Calculated properties

Task: estimate the HSE06 result for Sr2NiPt4Sn3 (P-4m2).
Answer: computed E_gap 0.00 eV

Task: estimate the HSE06 result for Cr₂S₄V (Pbam, no. 55).
Answer: computed E_gap 0.00 eV

Task: estimate the r2SCAN result for IrNpSn (Amm2, no. 38).
Answer: computed E_gap 0.00 eV

Task: estimate the vdW-DF-cx result for Cs2HgCl4 (Pnma).
Answer: computed E_gap 2.92 eV